DFT results

| crystal | space group | functional | K_0 [GPa] | observed |
|---|---|---|---|---|
| V2Al5Zn | Cmmm | GGA-PBEsol | 128 | - |
| H-phase Ti2AlN | - | r²SCAN | 168 | bulk modulus = 169 GPa (MAX phase) |
| GaAl4As4Sb | I-4m2 | PET-OMat-S (machine-learned potential) | 61 | - |
| ordered CaGa0.5Al3.5 | P4mm | r²SCAN | 62 | - |
| Zn4Se3Te | Cm | PBEsol+D3 | 71 | - |
| TiVCP | P63mc | r²SCAN | 215 | - |
| Au2AgGe | P4/mmm | r²SCAN | 114 | - |
| HgCd4S5 | Cmc21 | r²SCAN | 60 | - |
| NdBiSbO4Cl | I4/mmm | MACE-MPA-0 (machine-learned potential) | 74 | - |
| Ba5CaMg4 | P4/mmm | r²SCAN | 15 | - |
| Ta4SiB | P4/mcc | r²SCAN | 242 | - |
| CuZn4S4F | P213 | r²SCAN | 69 | - |